Simulation summary

r2SCAN+rVV10 predicts that BaEuN2 [C2/m] has a cell volume (Z = 4) of 342.6 Å³. r2SCAN+rVV10 predicts that intermetallic SrCaCo [C2/m, monoclinic] has a cell volume of 407.4 Å³ and a number of atoms in the cell of 12. PBEsol predicts that intermetallic CsNaTlBi [R3m, rhombohedral] has a cell volume (hexagonal axes, Z = 3) of 470.8 Å³ and a volume per atom of 39.24 Å³. MACE-MPA-0 (machine-learned potential) predicts that Al₂Cd₂InScO₈ [Pm, monoclinic] has a cell volume of 173.7 Å³ and a number of atoms in the cell of 14. r2SCAN gives LiMgSbO4 [C2/m] a cell volume of 290.6 Å³ and a number of formula units Z of 4. PET-MAD-S 1.6 (machine-learned potential) gives ordered Ge₀.₅Si₂.₅N₄ [I4̄, tetragonal] a cell volume (28 atoms) of 274.8 Å³. r2SCAN predicts that intermetallic Pt₄Ag [C2/m, monoclinic] has a cell volume of 156.5 Å³, a number of formula units Z of 2 and a volume per atom of 15.65 Å³. PBEsol predicts that NbZrSrKO₆ [P4/nmm, tetragonal] has a cell volume (Z = 2) of 268.7 Å³. LDA gives Na3LaO3 [Pm-3m] a cell volume (7 atoms) of 110.2 Å³. MEAM (force field) predicts that CoPd3 [Pm-3m] has a cell volume (4 atoms) of 54.49 Å³. optB86b-vdW gives NaInBr₂ (sodium indium bromide) [Cmcm, orthorhombic] a cell volume (Z = 4) of 473.4 Å³. PBE+U predicts that CoLi₂C₂O₆ [Fdd2, orthorhombic] has a cell volume (88 atoms) of 1001 Å³. r2SCAN predicts that Ni5PdAl2 [P4/mmm] has a cell volume of 92.72 Å³, a number of formula units Z of 1 and a volume per atom of 11.59 Å³. HSEsol predicts that SiP2O7 [Pa-3] has a cell volume (Z = 4) of 445.2 Å³. optPBE-vdW predicts that Ag₂N₂C₂SO [Pm, monoclinic] has a cell volume (8 atoms) of 147.0 Å³ and a volume per atom of 18.38 Å³. PET-OMat-S (machine-learned potential) predicts that NiAs-type MnSb [P6₃/mmc, hexagonal] has a cell volume of 80.56 Å³ and a number of formula units Z of 2. MACE-MPA-0 (machine-learned potential) gives Ti4Ta2CoNi [P4/mmm] a cell volume of 123.4 Å³, a number of formula units Z of 1 and a volume per atom of 15.43 Å³. MACE-MPA-0 (machine-learned potential) predicts that intermetallic AgCuNiSn [Ama2, orthorhombic] has a cell volume of 248.0 Å³, a number of atoms in the cell of 16 and a volume per atom of 15.50 Å³. PBE predicts that Pr4MnOs [I-4m2] has a cell volume (Z = 8) of 1383 Å³. PBEsol gives TlH₃Cu₂S₂O₁₀ [C2/m, monoclinic] a cell volume (Z = 2) of 396.9 Å³. MACE-MPA-0 (machine-learned potential) predicts that TiTaS₄ (titanium tantalum sulfide) [Cmmm, orthorhombic] has a cell volume (Z = 2) of 239.7 Å³ and a volume per atom of 19.98 Å³. MACE-MPA-0 (machine-learned potential) predicts that BiNa₂SbO₄ [C2, monoclinic] has a cell volume of 257.6 Å³ and a number of atoms in the cell of 16. PBEsol predicts that NaCO₂ [P2₁/c, monoclinic] has a cell volume of 189.6 Å³, a number of atoms in the cell of 16 and a volume per atom of 11.85 Å³. PET-OMAD-S (machine-learned potential) gives CdHgZnTe3 [P3m1] a cell volume (Z = 1) of 193.5 Å³. r2SCAN+D3(BJ)-ATM predicts that Ca₄S₃ (calcium sulfide) [R3̄m, rhombohedral] has a cell volume (hexagonal axes) of 538.4 Å³ and a number of formula units Z of 3. PBEsol predicts that C40 TaGe₂ [P6₄22, hexagonal] has a cell volume (9 atoms) of 142.3 Å³ and a volume per atom of 15.81 Å³. HSE06 predicts that BaBiS₃ (barium bismuth sulfide) [Imma, orthorhombic] has a cell volume of 557.5 Å³, a number of formula units Z of 4 and a volume per atom of 27.87 Å³. PBEsol gives Sn₂MnO₄ (tin manganese oxide) [Fmmm, orthorhombic] a cell volume of 347.7 Å³ and a number of atoms in the cell of 28. r2SCAN predicts that VCoP (vanadium cobalt phosphide) [F4̄3m, cubic] has a cell volume (12 atoms) of 152.2 Å³ and a volume per atom of 12.68 Å³. PET-OMAD-S (machine-learned potential) predicts that Li2CdLa3Pd3 [Amm2] has a cell volume of 396.1 Å³ and a number of atoms in the cell of 18. GFN1-xTB (tight binding) predicts that W₅S₆Se₄ [Cm, monoclinic] (remark: doubtful: it relaxed to a cell whose proportions differ from the given one's by over 8%) has a cell volume of 527.2 Å³ and a number of formula units Z of 2. PBE predicts that NiAs-type CrTe [P63/mmc] has a cell volume of 92.72 Å³ and a number of formula units Z of 2.